DFT results

| crystal | space group | method | result |
|---|---|---|---|
| CoPt3 | Pm-3m | revPBE | volume of the unit cell (4 atoms) 59.52 Å³ |
| orthorhombic Zn3Au2CuPd6 | #65 | r2SCAN | cell volume V 350.8 Å³; number of atoms in the cell 24 |
| orthorhombic PbHf3O8 | #71 | PET-MAD-S 1.6 (machine-learned potential) | volume of the unit cell 309.2 Å³; number of formula units Z 2 |
| monoclinic Sn4Rh2Y3 | #12 | r2SCAN | cell volume V 423.2 Å³; number of formula units Z 2 |
| tetragonal Au4Ta | #87 | r2SCAN | volume of the unit cell (10 atoms) 173.0 Å³ |
| monoclinic AlGa2In2As5 | #8 | MACE-MPA-0 (machine-learned potential) | cell volume 518.1 Å³; number of formula units Z 2 |
| Ba2RuRhPb2 | P-4m2 | HSE06 | unit cell volume 178.9 Å³; number of formula units Z 1; volume per atom 29.82 Å³ |
| LaB4 | P4/mbm | PBE0 | conventional cell volume 221.8 Å³; number of formula units Z 4 |
| rhombohedral HfSeHBr | #160 | r2SCAN+D3(BJ) | unit cell volume (hexagonal axes, 12 atoms) 223.2 Å³; volume per atom 18.60 Å³ |
| trigonal PtLiCsF6 | #149 | SOGGA | unit cell volume 158.8 Å³; number of atoms in the cell 9 |
| triclinic KBr3 (potassium tribromide) | #2 | B1WC | volume of the conventional unit cell (8 atoms) 309.8 Å³; volume per atom 38.72 Å³ |
| Cd2CoReO6 | P21/c | PBE+U | unit cell volume 236.6 Å³; number of formula units Z 2 |
| monoclinic SnTiS4 | #12 | PBE+D3(BJ) | conventional cell volume (Z = 2) 244.7 Å³; volume per atom 20.39 Å³ |
| V5C6 | Cmmm | r2SCAN | unit cell volume 187.9 Å³; number of atoms in the cell 22 |
| orthorhombic PbSn2Si | #25 | LAK | cell volume V 139.2 Å³; number of formula units Z 1; volume per atom 34.79 Å³ |
| La5Si5I3 | C2/m | PET-OMat-S (machine-learned potential) | volume of the unit cell 1532 Å³; number of formula units Z 4 |
| cubic Ca6SiGeO2 | #225 | MS2 | cell volume 837.2 Å³; number of formula units Z 4 |
| orthorhombic Zn3Co2Fe | #65 | PET-OMat-S (machine-learned potential) | unit-cell volume (12 atoms) 148.9 Å³; volume per atom 12.40 Å³ |
| tetragonal CuMn3La2Ge4 | #115 | r2SCAN | unit-cell volume 193.5 Å³; number of atoms in the cell 10 |
| B2 RuSc | #221 | PBEsol | cell volume V 31.76 Å³; number of formula units Z 1; volume per atom 15.88 Å³ |
| ZnInAlTe4 | I-4 | r2SCAN+rVV10 | unit cell volume 449.3 Å³; number of formula units Z 2 |
| Hg2Mo2NiIr3 | I4mm | PBEsol | unit-cell volume 244.1 Å³; number of atoms in the cell 16; volume per atom 15.26 Å³ |
| orthorhombic ordered In0.25Ga0.75Sb | #25 | HSE06 | volume of the unit cell (8 atoms) 243.1 Å³ |
| HfZr3N4 | P-3m1 | r2SCAN | volume of the conventional unit cell (8 atoms) 95.84 Å³ |
| Mo2SeCl2 | Cmcm | r2SCAN+rVV10 | cell volume (60 atoms) 1362 Å³ |
| trigonal InGa5P2Bi4 | #156 | N12 | volume of the unit cell 344.5 Å³; number of atoms in the cell 12; volume per atom 28.71 Å³ |
| triclinic TaSnGaO6 | #2 | r2SCAN+rVV10 | unit cell volume (Z = 8) 787.7 Å³; volume per atom 10.94 Å³ |
| monoclinic AlGa2AsSeS2 | #8 | PBE0-1/3 | unit cell volume 321.6 Å³; number of formula units Z 2 |
| monoclinic Au5Pd2La5 | #12 | r2SCAN | unit-cell volume 615.8 Å³; number of atoms in the cell 24; volume per atom 25.66 Å³ |
| orthorhombic AlGa2AsSb2 | #44 | PBE | unit cell volume (12 atoms) 333.7 Å³; volume per atom 27.81 Å³ |
| tetragonal CaSO4 (anhydrous calcium sulfate) | #141 | PBEsol | unit cell volume 295.2 Å³; number of atoms in the cell 24; volume per atom 12.30 Å³ |
| rhombohedral Al5PAs4 | #160 | PBEsol | cell volume V (hexagonal axes) 672.3 Å³; number of formula units Z 3 |